orthorhombic Cu2AgCsCl4 (#23) by r2SCAN+rVV10 => shear modulus 5 GPa, Young's modulus 12 GPa
Rh4GeSi3 (Pm) by r²SCAN => shear modulus 94.1 GPa, Young's modulus 244 GPa, Poisson ratio 0.30, density 8.43 g/cm³, hydrostatic bulk modulus 192 GPa, universal anisotropy index 0.75
orthorhombic ZnNa2I4 (#62) by r2SCAN+rVV10 => shear modulus 6 GPa, Young's modulus 17 GPa
Y3Rh2Au (P4/mmm) by r²SCAN => shear modulus 32.9 GPa, Young's modulus 89.5 GPa, Poisson ratio 0.36, density 8.82 g/cm³, hydrostatic bulk modulus 107 GPa, universal anisotropy index 0.04
orthorhombic GaBF4 (#62) by r²SCAN => shear modulus 6.6 GPa, Young's modulus 16.9 GPa, Poisson ratio 0.28, density 3.10 g/cm³, hydrostatic bulk modulus 12.0 GPa, universal anisotropy index 0.92
V-phase Ni4Ti4Si7 by r²SCAN => shear modulus 111 GPa, Young's modulus 278 GPa
rhombohedral RhPdF6 (#148) by r²SCAN => shear modulus 26.7 GPa, Young's modulus 68.9 GPa, Poisson ratio 0.29, density 5.48 g/cm³, hydrostatic bulk modulus 53.0 GPa, universal anisotropy index 1.6
tetragonal In4PdZr3 (#123) by r²SCAN => shear modulus 52.2 GPa, Young's modulus 135 GPa, Poisson ratio 0.29, density 8.37 g/cm³, hydrostatic bulk modulus 107 GPa, universal anisotropy index 0.81
rhombohedral MgTiSnP3O12 (#161) by r2SCAN+U => shear modulus 55.5 GPa, Young's modulus 146 GPa, Poisson ratio 0.31, density 3.50 g/cm³, hydrostatic bulk modulus 128 GPa, universal anisotropy index 0.12
Zr4Si3Sb5 (P-4m2) by r²SCAN => shear modulus 77.7 GPa, Young's modulus 187 GPa, Poisson ratio 0.21, density 6.87 g/cm³, hydrostatic bulk modulus 106 GPa, universal anisotropy index 0.13
monoclinic WTa4Ti (#12) by r²SCAN => shear modulus 73.1 GPa, Young's modulus 195 GPa, Poisson ratio 0.34, density 15.1 g/cm³, hydrostatic bulk modulus 198 GPa, universal anisotropy index 0.13
hexagonal Co6ZrAs4 (#187) by r²SCAN => shear modulus 80.0 GPa, Young's modulus 207 GPa, Poisson ratio 0.30, density 8.65 g/cm³, hydrostatic bulk modulus 169 GPa, universal anisotropy index 0.10
La8Ag2Al (C2/m) by r²SCAN => shear modulus 13.6 GPa, Young's modulus 36.2 GPa, Poisson ratio 0.33, density 6.39 g/cm³, hydrostatic bulk modulus 34.9 GPa, universal anisotropy index 1.4
cubic Y2Pb2O7 (#227) by r²SCAN => shear modulus 78 GPa, Young's modulus 201 GPa
monoclinic MnBiCa2O6 (#11) by r2SCAN+U => shear modulus 64.5 GPa, Young's modulus 167 GPa, Poisson ratio 0.29, density 5.85 g/cm³, hydrostatic bulk modulus 130 GPa, universal anisotropy index 0.40
orthorhombic BiSr3O3Cl3 (#62) by r²SCAN => shear modulus 15.7 GPa, Young's modulus 41.0 GPa, Poisson ratio 0.31, density 4.64 g/cm³, hydrostatic bulk modulus 31.1 GPa, universal anisotropy index 1.1